DFT results

Compound & Symmetry & Method & Remark & Result \\
\hline
CrMo$_2$O$_6$ & No. 136 & r2SCAN+U & - & total magnetic moment per formula unit 6.00 μB \\
VH$_4$O$_2$ICl & No. 8 & DFT (PBEsol) & not the ground state & net magnetisation per formula unit 3.00 Bohr magnetons \\
Rb2NaYI6 & Fm-3m & r2SCAN+rVV10 & - & total spin moment 0.00 μB per formula unit \\
dichromium carbide & No. 62 & DFT (r2SCAN) & - & magnetic moment 0.00 μB/formula unit \\
Bi$_2$FeAlO$_6$ & No. 146 & vdW-DF-cx & not the ground state & total spin moment per formula unit 5.0 μB \\
LiPd$_2$H$_2$ & No. 139 & DFT (r2SCAN) & - & magnetic moment 0.00 μB per formula unit \\
CoPaON & No. 123 & DFT (r2SCAN) & - & net magnetic moment 0.00 μB/formula unit \\
Rb$_7$Ag$_8$F$_{24}$ & No. 221 & DFT (r2SCAN) & - & magnetic moment 0.00 μB/formula unit \\
Hf$_2$AlSi$_2$ & No. 71 & DFT (r2SCAN) & - & total spin moment 0.00 μB per formula unit \\
Ni$_3$Fe$_3$Cu$_2$ & No. 65 & DFT (r2SCAN) & another spin order may be lower & net moment per formula unit 10.86 μB \\
Zr$_4$FeP & No. 124 & DFT (PBE) & - & magnetic moment 0.00 μB/formula unit \\
Ni$_3$AlO$_6$ & No. 11 & DFT (r2SCAN) & - & magnetic moment 0.00 μB per formula unit \\